Formula & Space group & Theory & Magnetic moment [μB/formula unit] \\
\hline
orthorhombic Rb$_{2}$Cu$_{4}$Se$_{3}$ & Fmmm & r2SCAN+rVV10 & 0.00 \\